Computed values

According to r²SCAN, Ca5Pd3Te2 (calcium palladium telluride) [Cmcm] has an E_f of -1.11 eV atom⁻¹.

At the r²SCAN+U level, Rb2NaMnF6 (rubidium sodium manganese fluoride) [I4/mmm] shows an E_f of -3.02 eV atom⁻¹.

According to r²SCAN, In5Al intermetallic [P4/mmm] has an E_f of 0.07 eV atom⁻¹.

According to HSE06, BaTaNO2 [P4mm] has an E_f of -2.47 eV atom⁻¹.

According to B3LYP, marcasite-type RuAs2 [Pnnm] has an E_f of -0.43 eV atom⁻¹.

According to HSE06, ScCuTe2 [P-421m] has an E_f of -0.96 eV atom⁻¹.

According to r²SCAN, HfCuAg2 intermetallic [Cmcm] has an E_f of 0.05 eV atom⁻¹.

At the r²SCAN level, Zn3Al3SbAs2Se3 [Cm] shows an E_f of -0.67 eV atom⁻¹.

According to r²SCAN+rVV10, Y2AsI2 [P-3m1] has an E_f of -1.73 eV atom⁻¹.

At the r²SCAN+rVV10 level, C38H28N2O8 [P-1] shows an E_f of -0.21 eV atom⁻¹.

According to MS-PBEl, W2CoPtSi2 (tungsten cobalt platinum silicide) [R-3m] (remark: doubtful: it includes the strain energy of another functional's geometry) has an E_f of 0.32 eV atom⁻¹.

According to MACE-MPA-0 (machine-learned potential), Mn2Li3Au3 [Pmmm] (remark: not the ground state) has an E_f of -0.23 eV atom⁻¹.